Computed values

CsCl-type CoTi; r2SCAN+DMFT at 600 K with a fixed double counting; light transmittance τ_v (metal film, thickness 10 nm, DMFT): 15 %; calculated paramagnetic-state gap in the dynamical mean-field theory calculation of optical properties: 0.0 eV; DMFT-calculated reflectivity R at λ = 5000 nm: 94 %; share of incident solar energy absorbed by a flat surface in DMFT: 42.8 % [measured: band gap 0 eV (a metal, no gap)]